According to r2SCAN+SOC, KYMo2O8 (Pbcn) has a valence-band spin splitting of 0.00 meV, a VB spin-splitting coefficient α of 0.00 eV Å, a conduction-band spin splitting of 0.00 meV and a conduction-band spin-splitting coefficient α of 0.00 eV Å. At the r2SCAN level, Ba2LaNbO6 (I4/m, No. 87) shows a barium electric field gradient (Vzz) of -10.9 ×10²¹ V/m², a quadrupole asymmetry parameter for barium of 0.00, a modulus of the barium nuclear quadrupole coupling e²Qq/h of 62.4 MHz, a frequency of the uppermost Ba NQR line of 31.2 MHz, a lanthanum electric field gradient (Vzz) of -0.68 ×10²¹ V/m² and a quadrupole asymmetry parameter for lanthanum of 0.00. According to r2SCAN, Mg4CdS5 (I-4m2, No. 119) (for T = 600 K) has a heat-carrier mean free path (median) of 16 nm, a median group velocity of heat-carrying phonons of 2.7 km s⁻¹ and a median lifetime of the phonons responsible for heat conduction of 6.3 ps. At the HSE06 level, Sn on Ga's site next to a vacancy of As in zinc-blende GaAs (F-43m) (remark: Sn_Ga–v_As can rearrange into a lower defect; v_As can rearrange into a lower defect) shows a pair binding energy (p-type limit, EF = Ev, isolated defects minus complex) of 0.55 eV, a pair binding energy (EF = Ev + Eg/2, isolated defects minus complex) of 0.78 eV and a pair binding energy (neutral defects, isolated defects minus complex) of 1.72 eV.